r2SCAN-L run on NbSn2Se2S4 in C2/m (remark: doubtful: it includes the strain energy of another functional's geometry) finished: alloy formation enthalpy from the C2/m parent compounds NbSn2S6 and NbSn2Se6 = 9.372 meV per atom